First-principles data

PdAu₂Al₂ [Cmc2₁, No. 36]
functional: DFT (r2SCAN)
N(EF) with SOC: 0.29 per eV per atom

Tl₂NpW₃O₁₂ [R3̄m, No. 166]
functional: DFT (r2SCAN)
net spin moment: 0.17 μB/atom

palladium thiophosphate (Pd₃P₂S₈) [P3̄m1, No. 164], conduction-band electrons
functional: r²SCAN + spin-orbit coupling
thermopower S with 1e+18 carriers/cm³ at 900 K: -753 uV/K
thermopower S with 1e+19 carriers/cm³ at 900 K: -555 uV/K
thermopower S with 1e+20 carriers/cm³ at 900 K: -358 uV/K
thermopower S with 1e+21 carriers/cm³ at 900 K: -175 uV/K

La₂BiAs₃ [Imm2, No. 44]
functional: r²SCAN+rVV10
shear modulus G: 35.1 GPa
Young's modulus of elasticity: 89.2 GPa
Poisson's ratio: 0.27
volumetric mass density: 6.79 g cm⁻³
bulk modulus B: 64.4 GPa
Ranganathan–Ostoja-Starzewski anisotropy index: 1.2